Calculated properties

Within r2SCAN, CaHf4S8(0001) surface (space group R-3m) (terminated by a half-occupied layer of Ca, with 4 S beneath) is found to have a work function of 2.66 eV.

Within r2SCAN, SrTi(PO4)2 (space group C2/c) is found to have an electrons per atom (filled shells, Ti 3d) of 1.9, a band centre from the valence band top (filled shells, Ti 3d) of -3.77 eV, an electrons per atom (filled shells, P 3p) of 1.0, a band centre from the valence band top (filled shells, P 3p) of -4.83 eV, an electrons per atom (filled shells, O 2p) of 5.0 and a band centre from the valence band top (filled shells, O 2p) of -2.59 eV.

Within HSE06, a pair made of a Si vacancy and the O interstitial (V_Si–O_i) in β-Si3N4 (remark: v_Si–O_i(+2) can rearrange into a lower defect; v_Si–O_i(0) can rearrange into a lower defect; v_Si–O_i can rearrange into a lower defect) is found to have a transition level above valence band (+2/0) of 0.92 eV and a transition level below conduction band (+2/0) of 4.86 eV.

Within r2SCAN + SOC, Zr2MnRh (space group P4/mmm) is found to have a spin magnetisation of 0.33 T.

BaNiRh2 (space group R-3m) was studied in r2SCAN, where its nearest neighbours (Ni–Rh) equals 2.51 Å and its nearest neighbours (Ba–Rh) equals 3.00 Å.

zircon-type EuCrO4 (for T = 300 K) was studied in r2SCAN, where its lattice thermal conductivity (a) equals 5.5 W/(m K), its lattice thermal conductivity (b) equals 5.5 W/(m K) and its lattice thermal conductivity (c) equals 7.0 W/(m K).

TaRhCoCd (space group I-4m2) was studied in MS-B86bl (remark: doubtful: it includes the strain energy of another functional's geometry), where its formation energy equals -0.12 eV per atom.

Within r2SCAN+rVV10, ordered CuTe0.5Se1.5 (space group Cc) is found to have a calculated band gap of 0.51 eV.

Ti2RuS4 (space group C2/m) was studied in r2SCAN, where its interband ε2 (0.5 eV) equals 46, its interband ε2 (0.75 eV) equals 38, its interband ε2 (1 eV) equals 26, its interband ε2 (1.25 eV) equals 22, its interband ε2 (1.5 eV) equals 15 and its interband ε2 (2 eV) equals 12.

Ca2OPo (space group P4/nmm) was studied in GAM, where its lowest optical phonon at the zone centre (negative if imaginary) equals 51.33 cm⁻¹, its mean electronic relative permittivity equals 6.805, its long-wavelength refractive index (mean over directions) equals 2.609 and its birefringence (extraordinary less ordinary index) equals -0.235.

BiCoO3 (space group Pnma) was studied in r2SCAN+U shifted to the HSE06 gap, where its refractive index at long wavelengths equals 2.79, its electronic permittivity equals 7.78, its refractive index at 589 nm equals 3.45, its birefringence at long wavelengths equals 0.269, its birefringence at 589 nm equals 0.819 and its onset of direct absorption at 1 per μm equals 2.05 eV.

Within r2SCAN, Ti2PdSn (space group I4/mmm) is found to have a log moment slope with log volume of 0.10.